With r2SCAN, we obtain for FeNi4Ir2 (space group C2/m) a plasma frequency of 4.12 eV, a rms Fermi velocity of 2.99 ×10⁵ m/s, a resistivity times mean free path of 9.79 ×10⁻¹⁶ Ω m², a lowest plasma frequency of 3.58 eV, a highest plasma frequency of 4.73 eV and a resistivity times mean free path along best axis of 7.52 ×10⁻¹⁶ Ω m².

Calculations on Si on Zn's site in BaZn2Si2O7 (space group Cmcm) with r²SCAN with HSE06 band edges (remark: further charges may be stable) yield a transition level above valence band (+2/0) of 4.33 eV and a transition level below conduction band (+2/0) of 0.94 eV.

Calculations on n-type conduction in ordered In1.75Ga0.25O3 (space group C2/c) with HSE06+SOC yield a highest power factor over relaxation time (300 K) of 2.0 ×10¹⁰ W/(m K² s), a highest power factor over relaxation time (600 K) of 5.4 ×10¹⁰ W/(m K² s) and a highest power factor over relaxation time (900 K) of 9.8 ×10¹⁰ W/(m K² s).

Calculations on Y2AlInO6 (space group Cm) (-2% biaxial strain in the (100) plane) with HSE06 yield a lattice constant a of 6.203 Å, a lattice constant b of 10.34 Å, a lattice constant c of 11.65 Å, a density of 5.546 g/cm³, a mean distance to the nearest neighbour of 1.979 Å and a shortest distance from O to its first shell of neighbours of 1.821 Å.

With r2SCAN, we obtain for Mn2As (space group P4/nmm) (remark: without LO-TO splitting) a highest zone-center phonon of 259 cm-1.

Calculations on CrAu2PtO6 (space group P2/m) with r²SCAN+U (remark: the magnetic order is undecided) yield a largest atomic moment of 2.21 μB, a magnetisation of 0.23 T, a size of the spin polarisation at Fermi level of 69 % and a lead of parallel spins over the best other order of 0.0 meV per magnetic atom.

Calculations on TaCuO3F (space group P-1) with r²SCAN and HSE06 yield a highest polar longitudinal frequency of 1029 cm-1.

Calculations on FeCO3 (space group C2/c) with r²SCAN+U yield an energy above hull of 0.0 meV/atom and a density of 3.93 g/cm³. Measurements on FeCO3 (siderite, R-3c) find a density of 3.85 g/cm³.

With MS-B86bl, we obtain for Y3PtAl3Si2 (space group P-62m) (remark: doubtful: it includes the strain energy of another functional's geometry) a formation energy of -0.90 eV/atom.

With r²SCAN+rVV10, we obtain for TiBaTe3 (space group P6_3/mmc) a mean interband ε2 from 800 to 2500 nm of 12.

With r2SCAN, we obtain for Zn8Ni2Co (space group Immm) a nearest neighbours (Ni–Zn) of 2.48 Å, a nearest neighbours (Zn–Zn) of 2.49 Å and a nearest neighbours (Co–Zn) of 2.51 Å.

Calculations on an ultrathin sheet of Sn2ZrS4Se2 (space group C2/m) (2 layers) with PET-MAD-S 1.6+D3(BJ) (machine-learned potential) yield a cleavage energy of 0.32 J/m2.

With PBEsol, we obtain for Mg2Cd3Se4Te (space group R3m) a shear modulus (Hill average) of 14.61 GPa, a Young's modulus (Hill average) of 39.71 GPa, an elastic constant C11 of 71.81 GPa, an elastic constant C12 of 37.33 GPa and an elastic constant C13 of 32.70 GPa.

With LDA, we obtain for Nb3CN2 (space group Ima2) a density of states within about 0.4 eV of the Fermi level of 0.288 states/eV per atom.

Calculations on CsBaSb (space group P63/mmc) with r²SCAN+rVV10 yield a mean Bader charge (Cs) of 0.62 e, a mean Bader charge (Ba) of 1.26 e and a mean Bader charge (Sb) of -1.87 e.

With MS-B86bl, we obtain for InHgCsCl6 (space group P312) an electron effective mass of 0.97 m_e.

Calculations on ZrPu2Rb2Te6 (space group C2/m) with HSE06 yield a computed band gap of 1.34 eV.

Calculations on ZnCo4Hf3 (space group R-3m) with MACE-MPA-0 (machine-learned potential) yield a shear modulus (Hill average) of 57.61 GPa, a Young's modulus (Hill average) of 154.5 GPa, an elastic constant C11 of 255.1 GPa, an elastic constant C12 of 125.6 GPa, an elastic constant C13 of 105.9 GPa and an elastic constant C33 of 271.1 GPa.

Calculations on Mo3Sb (space group Pm-3n) with PET-OMat-S (machine-learned potential) yield a lowest optical phonon at the zone centre (negative if imaginary) of 110.7 cm⁻¹.

With r²SCAN+rVV10, we obtain for a tetragonal Cu2ZnSiTe4(001)/tetragonal Pb2ZrTiO6(110) [perovskite (100)] junction a work of separation of 0.92 J/m², a shortest distance across of 1.92 Å and an interface dipole of 0.24 eV.

With r2SCAN, we obtain for PbAuLa (space group P6_3/mmc) a field gradient Vzz (La) of 1.60 ×10²¹ V/m², a field gradient's asymmetry (La) of 0.00, a quadrupole coupling size (La) of 7.98 MHz, a highest NQR line (La) of 1.71 MHz, a field gradient Vzz (Pb) of -21.3 ×10²¹ V/m² and a field gradient's asymmetry (Pb) of 0.00.

With r2SCAN, we obtain for AlZnAu2Ca (space group I-4m2) a width of hyperbolic range of 0.00 eV and a mean interband ε2 from 800 to 2500 nm of 34.

Calculations on Sr3Na3AsSb2 (space group P-62m) (at 1.5 GPa) with HSE06 yield a computed band gap of 1.78 eV.

Calculations on Hg2BaRb2S4 (space group C2/m) with r²SCAN+rVV10 yield a distance to the next valence band of 0.00 eV.

Calculations on a hexagonal NbB2(10-11)/X1-La2SiO5(010) junction with r²SCAN+rVV10 yield a shortest distance across of 1.47 Å and an interface dipole of 1.16 eV.

Calculations on GaInCdTe4 (space group I-4) with r2SCAN yield a lowest optical phonon at the zone centre (negative if imaginary) of 48.55 cm⁻¹.

With r2SCAN, we obtain for InZr3N (space group Pm-3m) (-3% uniaxial strain along [001], other dimensions held) a mean distance to the nearest neighbour of 2.405 Å, a shortest distance from N to its first shell of neighbours of 2.187 Å and a longest distance from N to its first shell of neighbours of 2.255 Å.

Calculations on Zr4ZnGa3 (space group Pmm2) with r2SCAN yield a mean Bader charge (Zr) of 1.36 e, a mean Bader charge (Zn) of -1.29 e and a mean Bader charge (Ga) of -1.39 e.

With HSE06, we obtain for PuAc2Ca3N6 (space group C2/m) a computed least direct gap of 1.83 eV.

Calculations on TiZnGa2 (space group P4/mmm) with r2SCAN yield a volume of 14.8 Å³/atom.

With r2SCAN, we obtain for the (110) Al2Co3B2 surface (space group Cmmm) (outermost layer half a plane of Co, subsurface Co and B) a moment within spheres of topmost atoms (Co) of 1.60 μB.

With r2SCAN, we obtain for TlBSe3 (space group Cc) a refractive indices for light polarised (at θ = 75° from z and φ = 0° from x) of 2.547, a refractive indices for light polarised (along b) of 2.612 and a refractive indices for light polarised (at θ = 15° from z and φ = 180° from x) of 2.878.